{"compound": "alpha-silver aluminate (01-15) surface", "system": "terminated by half a layer of Ag, with O beneath", "method": "r²SCAN", "onset of empty surface states below the bulk CB edge [eV]": 0.44, "mean in-plane tensile surface stress [N/m]": 1.2}
{"compound": "Al5C3N (11-20) surface", "space_group": "P6_3mc", "system": "Al5C3N-terminated, with Al5C3N beneath", "method": "r²SCAN", "onset of empty surface states below the bulk CB edge [eV]": 0.19, "mean in-plane tensile surface stress [N/m]": 0.6}
{"compound": "w-BN", "space_group": "P63mc", "system": "(21-30) surface, ending in BN over BN", "method": "r²SCAN", "onset of empty surface states below the bulk CB edge [eV]": 1.29, "mean in-plane tensile surface stress [N/m]": -1.0}